SrTiN$_{2}$ (P4/nmm, tetragonal) by DFT (PBEsol) => isochoric thermal pressure coefficient γ$_{V}$ at 300 K calculated with PBEsol 2.98 MPa/K, absolute value of the mean linear thermal expansion coefficient at 300 K (PBEsol) 7.9 ppm/°C
ScSiB (I4$_{1}$md, tetragonal) by DFT (PBEsol) => isochoric thermal pressure coefficient γ$_{V}$ at 300 K calculated with PBEsol 3.44 MPa/K
Ti$_{2}$MoSn (Cmcm, orthorhombic) by DFT (PBEsol) => isochoric thermal pressure coefficient γ$_{V}$ at 300 K calculated with PBEsol 3.68 MPa/K
AgZn$_{7}$ (Fm$\bar{3}$m, cubic) by DFT (PBEsol) => isochoric thermal pressure coefficient γ$_{V}$ at 300 K calculated with PBEsol 7.33 MPa/K, B(α$_{V}$/3)² at 300 K calculated with PBEsol 60.7 J/(m³ K²)
Li2TiWO6 (R3) by DFT (PBEsol) => isochoric thermal pressure coefficient γ$_{V}$ at 300 K calculated with PBEsol 4.59 MPa/K
DyTaN$_{2}$ (P6$_{3}$/mmc, hexagonal) by DFT (PBEsol) => isochoric thermal pressure coefficient γ$_{V}$ at 300 K calculated with PBEsol 4.13 MPa/K, absolute value of the mean linear thermal expansion coefficient at 300 K (PBEsol) 5.2 ppm/°C
NbSiSb (P4/nmm, tetragonal) by DFT (PBEsol) => isochoric thermal pressure coefficient γ$_{V}$ at 300 K calculated with PBEsol 3.36 MPa/K, absolute value of the mean linear thermal expansion coefficient at 300 K (PBEsol) 7.8 ppm/°C
Ti$_{2}$CH (P3m1, trigonal) by DFT (PBEsol) => isochoric thermal pressure coefficient γ$_{V}$ at 300 K calculated with PBEsol 2.63 MPa/K
CsCl-type HoZn by DFT (PBEsol) => isochoric thermal pressure coefficient γ$_{V}$ at 300 K calculated with PBEsol 2.37 MPa/K, abs((∂p/∂T)_V) (PBEsol, 300 K) 2.37 MPa/K
Ca$_{3}$Au$_{3}$SnAs$_{2}$ (P$\bar{6}$2m, hexagonal) by DFT (PBEsol) => isochoric thermal pressure coefficient γ$_{V}$ at 300 K calculated with PBEsol 4.44 MPa/K
LiZn2 (Cmmm) by DFT (PBEsol) => isochoric thermal pressure coefficient γ$_{V}$ at 300 K calculated with PBEsol 4.67 MPa/K, B(α$_{V}$/3)² at 300 K calculated with PBEsol 40.9 J/(m³ K²)
SmTl (Pm$\bar{3}$m, cubic) by DFT (PBEsol) => isochoric thermal pressure coefficient γ$_{V}$ at 300 K calculated with PBEsol 2.83 MPa/K, abs((∂p/∂T)_V) (PBEsol, 300 K) 2.83 MPa/K